At the r²SCAN level, La2MoO6 (C2/m) shows a conventional cell volume of 518.0 Å³ and a number of formula units Z of 4. According to GGA-PBEsol, InGaPAs (P3m1) has a conventional cell volume (4 atoms) of 96.00 Å³. At the GGA-PBEsol level, CaPt2As (I-42d) shows a conventional cell volume of 393.6 Å³ and a number of atoms in the cell of 16. According to GGA-PBE, NaBe2BO3F2 (R32) has a conventional cell volume (hexagonal axes) of 300.6 Å³ and a number of atoms in the cell of 27. At the MACE-MPA-0+D3(BJ) (machine-learned potential) level, spinel cadmium aluminum selenide shows a conventional cell volume (56 atoms) of 1259 Å³ and a volume per atom of 22.49 Å³. At the GGA-PBEsol level, Cd2Hg4S3Se3 (Cm) shows a conventional cell volume (Z = 2) of 647.3 Å³. At the r²SCAN level, Hf2ZrCo (Cmcm) shows a conventional cell volume of 311.4 Å³ and a number of formula units Z of 4. According to r²SCAN, V4C2P (Cmcm) has a conventional cell volume (Z = 4) of 298.5 Å³. At the PET-OMAD-S (machine-learned potential) level, W2S3Se (Imm2) shows a conventional cell volume of 444.9 Å³, a number of formula units Z of 4 and a volume per atom of 18.54 Å³. According to LDA, GeSiCSn (R3m) has a conventional cell volume (hexagonal axes, 12 atoms) of 204.3 Å³. At the GGA-PBE level, InAlAsSb (Pmm2) shows a conventional cell volume of 118.7 Å³, a number of atoms in the cell of 4 and a volume per atom of 29.66 Å³. At the r2SCAN+rVV10 level, Rb2Pt3Te4 (Fmmm) shows a conventional cell volume (Z = 4) of 1115 Å³.